SnInSiAs (space group R3m, no. 160), temperature: 300 by Boltzmann equation in r2SCAN+rVV10 => mean lattice thermal conductivity in r2SCAN with dispersion forces at 300 K 29.4 W/(m K), lattice thermal conductivity in its worst direction at 300 K by the Boltzmann equation in r2SCAN 28.85 W/(m K), ratio of the best direction's lattice thermal conductivity to the worst's at 300 K by the Boltzmann equation in r2SCAN 1.03, mean width of the phonons, as a share of their frequency, at 300 K by the Boltzmann equation in r2SCAN 0.60 %, share of the lattice thermal conductivity that is tunnelling between modes at 300 K by the Boltzmann equation in r2SCAN 0.00 %
ordered PtSe1.5S0.5 (space group P-3m1, no. 164), temperature: 300 by Boltzmann equation in r2SCAN+rVV10 => mean lattice thermal conductivity in r2SCAN with dispersion forces at 300 K 43.6 W/(m K), lattice thermal conductivity in its worst direction at 300 K by the Boltzmann equation in r2SCAN 0.97 W/(m K), ratio of the best direction's lattice thermal conductivity to the worst's at 300 K by the Boltzmann equation in r2SCAN 66.77, mean width of the phonons, as a share of their frequency, at 300 K by the Boltzmann equation in r2SCAN 0.31 %, share of the lattice thermal conductivity that is tunnelling between modes at 300 K by the Boltzmann equation in r2SCAN 0.28 %
CsSbTe4 (space group P-1), temperature: 300 by Boltzmann equation in r2SCAN+rVV10 => mean lattice thermal conductivity in r2SCAN with dispersion forces at 300 K 0.34 W/(m K), lattice thermal conductivity in its worst direction at 300 K by the Boltzmann equation in r2SCAN 0.21 W/(m K), ratio of the best direction's lattice thermal conductivity to the worst's at 300 K by the Boltzmann equation in r2SCAN 2.49, mean width of the phonons, as a share of their frequency, at 300 K by the Boltzmann equation in r2SCAN 6.46 %, share of the lattice thermal conductivity that is tunnelling between modes at 300 K by the Boltzmann equation in r2SCAN 30.30 %